Calculated properties

Ti(CO₃)₂ [P2₁/c, monoclinic] was studied in HSE, where its unit cell volume (18 atoms) equals 223.0 Å³.

Within r²SCAN, AgIn₅Sb (silver indium antimonide) [I4mm, tetragonal] is found to have a unit cell volume (Z = 2) of 350.7 Å³.

Sr₂ZrPbO₆ (strontium zirconium lead oxide) [Amm2, orthorhombic] was studied in MACE-MPA-0+D3(BJ) (machine-learned potential), where its unit cell volume (Z = 2) equals 302.3 Å³.

ordered CdZnSn₀.₅Ge₀.₅O₄ [Pmm2, orthorhombic] was studied in MACE-MPA-0+D3(BJ) (machine-learned potential), where its unit cell volume equals 175.7 Å³ and its number of atoms in the cell equals 14.

Within r²SCAN, Na₂PbO₂ (sodium lead oxide) [P2₁2₁2₁, orthorhombic] is found to have a unit cell volume (Z = 4) of 333.3 Å³ and a volume per atom of 16.66 Å³.

ErTmGeI₂ [R3m, rhombohedral] was studied in r2SCAN+rVV10, where its unit cell volume (hexagonal axes, Z = 3) equals 468.8 Å³ and its volume per atom equals 31.25 Å³.

BeSO₄ [I4̄, tetragonal] was studied in revPBE+D3, where its unit cell volume (12 atoms) equals 137.8 Å³.

Within SOGGA, CoPt₄Ge₃ (cobalt platinum germanide) [I4/mmm, tetragonal] is found to have a unit cell volume of 233.8 Å³, a number of formula units Z of 2 and a volume per atom of 14.61 Å³.

the Ta-Au compound TaAu₄ [I4/mmm, tetragonal] was studied in rev-vdW-DF2, where its unit cell volume (Z = 2) equals 174.7 Å³ and its volume per atom equals 17.47 Å³.

Within MACE-MPA-0 (machine-learned potential), Hf2Rh3Pt3B2 [P4mm] is found to have a unit cell volume of 149.6 Å³, a number of atoms in the cell of 10 and a volume per atom of 14.96 Å³.

CuMgMo₂N₃ (copper magnesium molybdenum nitride) [P2/m, monoclinic] was studied in r²SCAN, where its unit cell volume equals 709.8 Å³ and its number of atoms in the cell equals 70.

Within EAM (force field), the Ti-Au-Al compound Ti₃AuAl₂ [Cmmm, orthorhombic] is found to have a unit cell volume (Z = 2) of 211.6 Å³ and a volume per atom of 17.63 Å³.

Within r2SCAN+rVV10, Mn₂ZnAs₂ (manganese zinc arsenide) [P4₂/nmc, tetragonal] is found to have a unit cell volume of 198.2 Å³ and a number of formula units Z of 2.

zircon-type YVO₄ was studied in BEEF-vdW, where its unit cell volume equals 330.2 Å³ and its number of formula units Z equals 4.

Within OFR2, Ru2Si3 [Pbcn] is found to have a unit cell volume of 547.6 Å³, a number of formula units Z of 8 and a volume per atom of 13.69 Å³.

the Ni-Cu-Sn compound Ni₅Cu₂Sn [I4/mmm, tetragonal] was studied in r²SCAN, where its unit cell volume (16 atoms) equals 187.8 Å³.